Simulation summary

Ag3PSe4 in Pmn21 | HSEsol | theoretical smallest direct gap 1.462 eV